First-principles data

the a-B0.7Mg0.3O1.35/GaN interface was studied in r²SCAN with hybrid band edges (remark: a learned potential made the glass; this method failed a lab check: barrier for electrons), where its conduction band offset (B0.7Mg0.3O1.35 relative to GaN) equals 3.995 eV.
Within r²SCAN+rVV10 with HSE06 band edges, Pt (100) on top of CuRhO2 (01-12) (remark: this method failed a lab check: a barrier's change between two metals on one substrate) is found to have a Φ_Bn of 1.29 eV and a Φ_Bp of 0.997 eV.
Within r²SCAN with HSE06 band edges, Tl deposited on 6H-SiC (0001) (remark: this method failed its lab check) is found to have a Φ_Bn of 0.79 eV and a Φ_Bp of 2.12 eV.
Within r²SCAN+rVV10 with HSE06 band edges, Ti (0001) on top of GaSb (110) (remark: this method failed a lab check: a barrier's change between two metals on one substrate) is found to have a Φ_Bn of 0.309 eV and a Φ_Bp of 0.305 eV.
ScNi2 (111) on top of CaO (100), lattice match 2 was studied in r²SCAN+rVV10 with HSE06 band edges (remark: this method failed a lab check: a barrier's change between two metals on one substrate), where its Φ_Bn equals 1.19 eV and its Φ_Bp equals 4.12 eV.
Within r²SCAN+rVV10 with HSE06 band edges, a film of Ru (0001) on Y2SiO5 (−111) (X2 oxyorthosilicate type) is found to have a Φ_Bn of 2.94 eV.
Within r²SCAN+rVV10 with HSE06 band edges, a film of TiN (001) on SiC (11−20) (4H structure) is found to have a Φ_Bn of 1.58 eV.
Within r²SCAN with hybrid band edges, the a-Y0.8Ti0.2O1.6/GaN interface (remark: a learned potential made the glass; this method failed a lab check: barrier for electrons) is found to have a conduction band offset (Y0.8Ti0.2O1.6 relative to GaN) of 1.189 eV.
Fm-3m LaBi(100) on Fm-3m LuN(100) was studied in r²SCAN+rVV10 with HSE06 band edges (remark: this method failed a lab check: a barrier's change between two metals on one substrate), where its Φ_Bn equals 0.00947 eV and its Φ_Bp equals 1.05 eV.
Within r²SCAN with HSE06 band edges, Mg5Ga2 on ZnO(0001) (remark: this method failed its lab check) is found to have a Φ_Bn of -0.88 eV and a Φ_Bp of 3.38 eV.
RuGa on InGaAs2(110) was studied in r²SCAN with HSE06 band edges (remark: this method failed its lab check), where its Φ_Bn equals -0.03 eV and its Φ_Bp equals 0.55 eV.
monolayer WSe2 on an Ag (111) electrode was studied in r²SCAN+rVV10 with HSE06 band edges (remark: this method failed a lab check: a barrier's change between two contacts, against spectra), where its Φ_Bn equals 0.518 eV and its Φ_Bp equals 1.23 eV.
Within r²SCAN+rVV10 with HSE06 band edges, monolayer InSe on Bi(01-12) (remark: this method failed a lab check: a barrier's change between two contacts, against spectra) is found to have a Φ_Bn of 0.162 eV and a Φ_Bp of 2.25 eV.
YGe (010) on top of SrO (100) was studied in r²SCAN+rVV10 with HSE06 band edges (remark: this method failed a lab check: a barrier's change between two metals on one substrate), where its Φ_Bn equals 0.647 eV and its Φ_Bp equals 4.13 eV.
the a-GeSiO4/GaN interface was studied in r²SCAN with hybrid band edges (remark: a learned potential made the glass; this method failed a lab check: barrier for electrons), where its conduction band offset (GeSiO4 relative to GaN) equals 2.08 eV.
Within r²SCAN+rVV10 with HSE06 band edges, monolayer WSe2 on a NiSi2 (111) electrode (remark: this method failed a lab check: a barrier's change between two contacts, against spectra) is found to have a Φ_Bn of 0.938 eV and a Φ_Bp of 0.811 eV.